Computed values

Cs2Hg3Se4 [Ibam] was studied in r2SCAN+rVV10, where its root-mean-square displacement of Cs along one axis at 298 K equals 0.170 Å, its root-mean-square displacement of Hg along one axis at 298 K equals 0.176 Å and its root-mean-square displacement of Se along one axis at 298 K equals 0.150 Å.